Calculated properties

Cd3Zn3Se5Te [P3m1]
functional: LDA+U
unit cell volume (Z = 1): 301.5 Å³

monoclinic In₃Ga₄P₆As [Cm]
functional: r2SCAN
volume of the conventional unit cell: 639.7 Å³
number of atoms in the cell: 28

monoclinic Ga₂SeS [Cm]
functional: rev-vdW-DF2
volume of the conventional unit cell: 185.3 Å³
number of formula units Z: 2

rhombohedral K₄ZnP₂ [R-3m]
functional: MACE-MPA-0 (machine-learned potential)
unit cell volume (hexagonal axes): 717.8 Å³
number of formula units Z: 3
volume per atom: 34.18 Å³

rhombohedral ScZnInO₄ [R3m]
functional: MACE-MPA-0 (machine-learned potential)
volume of the conventional unit cell (hexagonal axes): 275.0 Å³
number of atoms in the cell: 21
volume per atom: 13.10 Å³

monoclinic ordered HfSi₀.₂₅Ge₀.₇₅ [Pm]
functional: PET-MAD-S 1.6 (machine-learned potential)
cell volume V (8 atoms): 142.4 Å³
volume per atom: 17.80 Å³

monoclinic Re₂OBr₄Cl₂ [C2/m]
functional: r2SCAN+rVV10
unit cell volume (Z = 2): 429.7 Å³
volume per atom: 23.87 Å³

tetragonal Zn₂SbBr [I-42d]
functional: PBEsol
volume of the conventional unit cell (Z = 4): 442.5 Å³

wolframite-type ScTaO₄
functional: SevenNet-0 (machine-learned potential)
unit cell volume (Z = 2): 144.0 Å³

Cd4OSe3 [Pmn21]
functional: PBEsol
unit-cell volume: 394.7 Å³
number of formula units Z: 2

orthorhombic C₂H₂N₂Se [Pnma]
functional: r2SCAN+D3(BJ)
unit cell volume (Z = 4): 424.2 Å³
volume per atom: 15.15 Å³

hexagonal Ni₄SnSi [P-6m2]
functional: PBE
cell volume V: 75.69 Å³
number of formula units Z: 1